GGA-PBEsol gives Sc6IrTe2 [No. 189] a cell volume (Z = 1) of 192.7 Å³ and a volume per atom of 21.41 Å³.

rev-vdW-DF2 gives Sn5Mg3O8 [No. 99] a cell volume (16 atoms) of 282.6 Å³.

r²SCAN gives Ti4Ta3 [P21/m] a cell volume (14 atoms) of 247.2 Å³.

GGA-PBE predicts that PrFe4B4 [No. 86] has a cell volume of 190.4 Å³ and a number of atoms in the cell of 18.